formula  space group  case  theory  cleaving energy [J/m^2]
GeO  Pmn21  sheet, 1 layer  r²SCAN+rVV10  0.4
monoclinic GeSbTe3  P2_1/m, #11  sheet, 2 monolayers  r²SCAN+rVV10  0.4